HSE06 configuration-coordinate curves (equal parabolas), with PBE+U band edges corrected to HSE06 run on Be dopant in GaN finished: nonradiative hole capture barrier = 0.0142 eV